Computed values

Within r2SCAN, Ca16Si17N34 [F-43m] is found to have a mean Bader basin volume (Ca) of 12.4 Å³, a mean Bader basin volume (Si) of 3.2 Å³ and a mean Bader basin volume (N) of 17.3 Å³.
Within r2SCAN, AgHf$_{4}$S$_{8}$ [F$\bar{4}$3m, No. 216] is found to have a mean Bader basin volume (Ag) of 21.3 Å³, a mean Bader basin volume (Hf) of 12.5 Å³ and a mean Bader basin volume (S) of 27.6 Å³.
Fe$_{3}$Ni$_{4}$Zn [Pmmm, No. 47] was studied in r2SCAN, where its mean Bader basin volume (Fe) equals 10.7 Å³, its mean Bader basin volume (Ni) equals 11.9 Å³ and its mean Bader basin volume (Zn) equals 11.2 Å³.
Within r2SCAN, Cu9(PO4)8 [P-1] is found to have a mean Bader basin volume (Cu) of 9.8 Å³, a mean Bader basin volume (P) of 2.8 Å³ and a mean Bader basin volume (O) of 14.6 Å³.
LaPt2ZnGa [I-4m2] was studied in r2SCAN, where its mean Bader basin volume (La) equals 21.1 Å³, its mean Bader basin volume (Pt) equals 24.7 Å³, its mean Bader basin volume (Zn) equals 13.4 Å³ and its mean Bader basin volume (Ga) equals 14.5 Å³.
Within r2SCAN+rVV10, Cs$_{2}$Rb$_{2}$CdSb$_{2}$ [R$\bar{3}$m, No. 166] is found to have a mean Bader basin volume (Cs) of 45.6 Å³, a mean Bader basin volume (Rb) of 36.4 Å³, a mean Bader basin volume (Cd) of 43.8 Å³ and a mean Bader basin volume (Sb) of 66.3 Å³.
Within r2SCAN+rVV10, BaTi8S16 [P-3m1] is found to have a mean Bader basin volume (Ba) of 29.8 Å³, a mean Bader basin volume (Ti) of 8.8 Å³ and a mean Bader basin volume (S) of 26.2 Å³.
Ag$_{3}$OsBr$_{2}$Cl$_{6}$ [C2/m, No. 12] was studied in r2SCAN+rVV10, where its mean Bader basin volume (Ag) equals 19.6 Å³, its mean Bader basin volume (Os) equals 13.4 Å³, its mean Bader basin volume (Br) equals 32.5 Å³ and its mean Bader basin volume (Cl) equals 25.1 Å³.
Within r2SCAN, α-KHF$_{2}$ [I4/mcm, No. 140] is found to have a mean Bader basin volume (K) of 18.6 Å³, a mean Bader basin volume (H) of 0.9 Å³ and a mean Bader basin volume (F) of 16.8 Å³.
IrSe$_{2}$Br$_{12}$ [C2/m, No. 12] was studied in r2SCAN+rVV10, where its mean Bader basin volume (Ir) equals 15.5 Å³, its mean Bader basin volume (Se) equals 16.9 Å³ and its mean Bader basin volume (Br) equals 33.7 Å³.
Y$_{3}$ZnN [Pnma, No. 62] was studied in r2SCAN, where its mean Bader basin volume (Y) equals 17.5 Å³, its mean Bader basin volume (Zn) equals 37.6 Å³ and its mean Bader basin volume (N) equals 16.1 Å³.
Within r2SCAN, MnCoSi2 [P21] is found to have a mean Bader basin volume (Mn) of 10.3 Å³, a mean Bader basin volume (Co) of 11.2 Å³ and a mean Bader basin volume (Si) of 11.4 Å³.
Tl$_{2}$CuPdF$_{6}$ [I4/mmm, No. 139] was studied in r2SCAN+U, where its mean Bader basin volume (Tl) equals 25.3 Å³, its mean Bader basin volume (Cu) equals 8.8 Å³, its mean Bader basin volume (Pd) equals 13.9 Å³ and its mean Bader basin volume (F) equals 12.7 Å³.
Pd$_{4}$Au$_{3}$Bi$_{2}$ [C2/m, No. 12] was studied in r2SCAN, where its mean Bader basin volume (Pd) equals 16.9 Å³, its mean Bader basin volume (Au) equals 19.2 Å³ and its mean Bader basin volume (Bi) equals 19.5 Å³.
CaLa$_{2}$Zn$_{9}$ [R$\bar{3}$m, No. 166] was studied in r2SCAN, where its mean Bader basin volume (Ca) equals 14.8 Å³, its mean Bader basin volume (La) equals 23.2 Å³ and its mean Bader basin volume (Zn) equals 18.8 Å³.
Within r2SCAN+rVV10, C5H5ClN2 [P21/c] is found to have a mean Bader basin volume (C) of 9.9 Å³, a mean Bader basin volume (H) of 5.2 Å³, a mean Bader basin volume (N) of 16.6 Å³ and a mean Bader basin volume (Cl) of 28.4 Å³.
Within r2SCAN, Sc$_{4}$Pd$_{2}$ZnAl [R$\bar{3}$m, No. 166] is found to have a mean Bader basin volume (Sc) of 11.6 Å³, a mean Bader basin volume (Pd) of 27.8 Å³, a mean Bader basin volume (Zn) of 23.1 Å³ and a mean Bader basin volume (Al) of 22.9 Å³.
Within r2SCAN+rVV10, Na$_{2}$LiAsSe$_{4}$ [I$\bar{4}$, No. 82] is found to have a mean Bader basin volume (Na) of 10.8 Å³, a mean Bader basin volume (Li) of 3.9 Å³, a mean Bader basin volume (As) of 17.1 Å³ and a mean Bader basin volume (Se) of 39.6 Å³.
LiReO$_{2}$F$_{4}$ [P$\bar{4}$2$_{1}$m, No. 113] was studied in r2SCAN+rVV10, where its mean Bader basin volume (Li) equals 2.9 Å³, its mean Bader basin volume (Re) equals 8.8 Å³, its mean Bader basin volume (O) equals 14.9 Å³ and its mean Bader basin volume (F) equals 13.2 Å³.
Within r2SCAN+rVV10, CaZnBi [C2/m] is found to have a mean Bader basin volume (Ca) of 15.5 Å³, a mean Bader basin volume (Zn) of 21.6 Å³ and a mean Bader basin volume (Bi) of 45.6 Å³.
Th$_{3}$Au$_{4}$ [R$\bar{3}$, No. 148] was studied in r2SCAN, where its mean Bader basin volume (Th) equals 22.4 Å³ and its mean Bader basin volume (Au) equals 26.4 Å³.
Ta$_{8}$Ir [I4/mmm, No. 139] was studied in r2SCAN, where its mean Bader basin volume (Ta) equals 16.9 Å³ and its mean Bader basin volume (Ir) equals 22.0 Å³.
Within r2SCAN, Ca2ZrNi9 [R-3m] is found to have a mean Bader basin volume (Ca) of 12.1 Å³, a mean Bader basin volume (Zr) of 14.3 Å³ and a mean Bader basin volume (Ni) of 14.0 Å³.
Mg$_{3}$Sc$_{4}$S$_{8}$ [C2/m, No. 12] was studied in r2SCAN, where its mean Bader basin volume (Mg) equals 5.6 Å³, its mean Bader basin volume (Sc) equals 10.4 Å³ and its mean Bader basin volume (S) equals 27.9 Å³.